Formula & Space group & Method & Result \\
\hline
Ba5 O3 Se2 & Immm, orthorhombic & r²SCAN+rVV10 & volume of the unit cell 545.6 Å³; number of atoms in the cell 20 \\
Ba2 Nb1 O6 Tl1 & Fm-3m, cubic & DFT (PBE) & volume of the unit cell 615.2 Å³; number of formula units Z 4 \\
Ca2 In1 Ir1 N1 & P4/mmm, tetragonal & mBEEF & volume of the unit cell 101.9 Å³; number of formula units Z 1 \\
imiterite Ag2HgS2 & - & rev-vdW-DF2 & volume of the unit cell (Z = 2) 205.7 Å³ \\
Li1 Rh1 Sb1 Y1 & F-43m, cubic & PET-OMAD-S (machine-learned potential) & volume of the unit cell 283.3 Å³; number of formula units Z 4; volume per atom 17.71 Å³ \\
Bi1 Cl6 Cs1 Mn1 & P312, trigonal & DFT (PBEsol) & volume of the unit cell (9 atoms) 305.9 Å³ \\
BeMgSnSiP4 & I-4 & DFT (PBEsol) & volume of the unit cell 324.6 Å³; number of atoms in the cell 16 \\
Ba1 F5 Tm1 & C2/c, monoclinic & r2SCAN meta-GGA & volume of the unit cell (Z = 4) 406.0 Å³ \\
palladium(IV) oxide (PdO2) & P63mc, hexagonal & rev-vdW-DF2 & volume of the unit cell (Z = 2) 69.36 Å³ \\
Pb5Se3Te2 & Immm & PET-OMat-S (machine-learned potential) & volume of the unit cell 643.6 Å³; number of formula units Z 2 \\
O6 Sr2 Ti1 Zr1 & P4/mmm, tetragonal & DFT (PBEsol) & volume of the unit cell 130.3 Å³; number of formula units Z 1; volume per atom 13.03 Å³ \\
Cs1 Nb1 Te4 Tl2 & I-42m, tetragonal & HSE06 hybrid DFT & volume of the unit cell (16 atoms) 659.8 Å³ \\